Compound  Space group  System  Theory  Surface ionization potential (IP) [eV]
LaInF6  Fm-3m, no. 225  (100) surface, outermost layer F, subsurface LaInF4, from the bulk band edges  r2SCAN meta-GGA  10.3